{"formula": "orthorhombic BeZnSeTe", "sg": "Pmm2, no. 25", "case": "-3% (010) biaxial strain, out-of-plane dimension fixed", "xc": "r2SCAN", "strain-induced change in total energy [meV/atom]": 20.36, "mean in-plane stress σ_∥ (positive = tensile) [GPa]": -5.111}